According to r²SCAN, AgGaAl2 (C2/c) has an imaginary dielectric function ε<sub>2</sub> (interband only) at 0.5 eV of 119, an imaginary dielectric function ε<sub>2</sub> (interband only) at 0.75 eV of 84, an imaginary dielectric function ε<sub>2</sub> (interband only) at 1 eV of 58, an imaginary dielectric function ε<sub>2</sub> (interband only) at 1.25 eV of 42, an imaginary dielectric function ε<sub>2</sub> (interband only) at 1.5 eV of 35 and an imaginary dielectric function ε<sub>2</sub> (interband only) at 2 eV of 26.

According to PET-OMAD-S (machine-learned potential), AuInS<sub>2</sub> (R-3m, rhombohedral) has an average volume per atom of 23.4 Å3/atom.

According to r²SCAN shifted to the HSE06 gap, AcCuSbH (P3m1, trigonal) has a RI at 589 nm (polarization ⊥ c) of 5.47 and a refractive index n<sub>c</sub> at 589 nm of 6.39.

According to HSE, In<sub>3</sub>Sb<sub>2</sub> (P-3m1, trigonal) has a lowest q = 0 optical phonon frequency ν<sub>opt</sub> (minus sign if imaginary) of 53.30 cm^-1.

According to r²SCAN, the 99Ru Mössbauer effect in Mg<sub>2</sub>RuGa<sub>3</sub> (P6<sub>3</sub>/mmc, hexagonal) has a Ru Mössbauer isomer shift with respect to ruthenium metal of -0.43 mm/s, a quadrupolar coupling constant at the Ru nucleus of -0.18 mm/s, an EFG tensor eigenvalue V<sub>zz</sub> for Ru of -2.30 ×10²¹ V/m² and an asymmetry parameter η of the Ru EFG tensor of 0.00.

According to r²SCAN, the (100) surface of Ni3InN (Pm-3m) (ending in Ni2N over NiIn) has a work function Φ of 4.93 eV.

According to r²SCAN, Sc<sub>2</sub>Pt<sub>4</sub>GaGe (Amm2, orthorhombic) has a Sc 3d orbital occupancy per atom of 1.8, a Sc 3d-band center vs. E<sub>F</sub> (occupied states) of -2.61 eV, a Pt 5d orbital occupancy per atom of 9.0, a Pt 5d-band center vs. E<sub>F</sub> (occupied states) of -3.57 eV, a Ga 4s orbital occupancy per atom of 1.3 and a Ga 4s-band center vs. E<sub>F</sub> (occupied states) of -7.17 eV.

According to r²SCAN, Mg<sub>15</sub>PbB<sub>144</sub>N<sub>16</sub> (R3m, rhombohedral) has an E<sub>form</sub> of -0.41 eV per atom.

According to r²SCAN, MoPt<sub>6</sub>In (P4/mmm, tetragonal) has an electronic density of states at the Fermi level N(E<sub>F</sub>) of 0.54 per eV per atom.

According to optB88-vdW, an As<sub>Si</sub> center (site 5 of 5) in CoPtNi<sub>2</sub>Si<sub>5</sub> (P3m1, trigonal) (1 out of 20) has a density of states within about 0.4 eV of the Fermi energy of 0.390 states/eV per atom.

According to HSE, K<sub>3</sub>OsNb<sub>2</sub>O<sub>6</sub>(BO<sub>3</sub>)<sub>2</sub> (Ima2, orthorhombic) has an average volume per atom of 12.8 Å3/atom.

According to r²SCAN+D3(BJ), InGa<sub>2</sub>TeSe<sub>2</sub> (P3m1, trigonal) ((0001) plane strained biaxially by +3.6%) has an out-of-plane strain ε<sub>⊥</sub> for the (0001) orientation of -2.681 %.